DFT results

Ti2Pt2GeSn (R3m); DFT-r2SCAN; unit-cell parameter a 4.286 Å; cell parameter along the c axis 21.11 Å; ρ 10.05 g/cm³; mean nearest-neighbour distance 2.580 Å